Computed values

When Rb₄Pa₃NpS₁₂ (Im-3m) is calculated with r2SCAN+rVV10, the E_above_hull is 33 meV atom⁻¹, the cohesive energy Ec is 5.01 eV per atom, the theoretical density is 4.83 g/cc and the E_form (SOC) is -1.737 eV per atom.
We ran DFT-r2SCAN on CsH₃As₄O₁₂ (P1) and found that its E_above_hull is 0.0 meV atom⁻¹, its cohesive energy Ec is 3.99 eV per atom and its theoretical density is 3.88 g/cc.